First-principles data

Y2Rh4PtB4 (space group Fmmm); r²SCAN; E_hull: 54 meV atom⁻¹; atomization energy per atom: 6.26 eV/atom; DOS at the Fermi level: 0.35 per eV per atom; Sommerfeld parameter γ from the bare DOS at EF: 9.0 mJ/(mol K²); D_calc: 9.14 g/cm3; heat of formation with spin-orbit effects included: -0.766 eV/atom